Calculated properties

RuNiCaP2 [I-4m2, tetragonal] / r²SCAN / bulk modulus: 111 GPa
BaLa8CoSi6O26 [P3] / r²SCAN / bulk modulus: 121 GPa